Within GGA-PBEsol, BrCrLiP (space group P3m1) is found to have a conventional cell volume (4 atoms) of 69.46 Å³ and a volume per atom of 17.37 Å³.
NiSi2Ti (space group P4/mmm) was studied in GGA-PBEsol, where its conventional cell volume equals 49.74 Å³ and its number of atoms in the cell equals 4.
Within MACE-MPA-0 (machine-learned potential), Co4AgNiAl2 (space group Cmmm) is found to have a conventional cell volume of 198.6 Å³ and a number of atoms in the cell of 16.
Within r2SCAN+SOC, MoB (space group Pnma) is found to have a conventional cell volume of 82.71 Å³ and a number of formula units Z of 4.
Within WC, La3ZnIn2 (space group P4/mmm) is found to have a conventional cell volume (Z = 1) of 169.6 Å³.
Within r2SCAN+rVV10, As7Ge8NiTe20 (space group Cm) is found to have a conventional cell volume (72 atoms) of 1939 Å³ and a volume per atom of 26.93 Å³.
Within LAK, rock-salt LiCl (space group Fm-3m) is found to have a conventional cell volume of 135.7 Å³ and a number of atoms in the cell of 8.
Within vdW-DF2, BiCuSSi (space group R3m) is found to have a conventional cell volume (hexagonal axes, 12 atoms) of 317.4 Å³.
Within r²SCAN, CaAgCu2Co2Ge2O12 (space group Pnnn) is found to have a conventional cell volume of 376.8 Å³ and a number of formula units Z of 2.
As2Ga3InSb2 (space group P3m1) was studied in PET-MAD-S 1.6 (machine-learned potential), where its conventional cell volume (8 atoms) equals 218.3 Å³.
Within PET-OMAD-S (machine-learned potential), ordered Si0.5Ge0.5 (space group R-3m) is found to have a conventional cell volume (hexagonal axes) of 254.7 Å³, a number of atoms in the cell of 12 and a volume per atom of 21.23 Å³.
Within PET-OMat-S (machine-learned potential), Hf2O8TiW (space group C222) is found to have a conventional cell volume (Z = 2) of 323.2 Å³.
Within GGA-PBEsol, Sc3AlN4 (space group R-3m) is found to have a conventional cell volume (hexagonal axes, 24 atoms) of 250.5 Å³.
MnCrHfO7 (space group P-3) was studied in r²SCAN, where its conventional cell volume (20 atoms) equals 250.8 Å³.
AlLu4N3 (space group P6_3/mmc) was studied in r2SCAN+rVV10, where its conventional cell volume (Z = 2) equals 250.4 Å³.
B3N5Sc2 (space group Imm2) was studied in MACE-MPA-0 (machine-learned potential), where its conventional cell volume equals 166.6 Å³ and its number of atoms in the cell equals 20.
CuLu7Pd6Y2 (space group P4/mmm) was studied in r²SCAN, where its conventional cell volume (16 atoms) equals 347.7 Å³.
Mg2O3S3ScW (space group P1) was studied in r²SCAN, where its conventional cell volume (Z = 1) equals 157.9 Å³.
Within GGA-PBE, L10 AuCu (space group P4/mmm) is found to have a conventional cell volume (2 atoms) of 30.01 Å³ and a volume per atom of 15.00 Å³.
Within GGA-PBE, B2NP (space group P3m1) is found to have a conventional cell volume of 35.40 Å³, a number of formula units Z of 1 and a volume per atom of 8.851 Å³.
MgReN2 (space group P63/mmc) was studied in r²SCAN, where its conventional cell volume (Z = 2) equals 78.11 Å³.
ScZr3N (space group Pm-3m) was studied in r²SCAN, where its conventional cell volume equals 95.30 Å³ and its number of formula units Z equals 1.
delafossite CoO2Pd (space group R-3m) was studied in PET-OMat-S (machine-learned potential), where its conventional cell volume (hexagonal axes) equals 126.1 Å³, its number of formula units Z equals 3 and its volume per atom equals 10.51 Å³.
La2PtO5 (space group C2/c) was studied in r²SCAN, where its conventional cell volume (Z = 8) equals 882.6 Å³.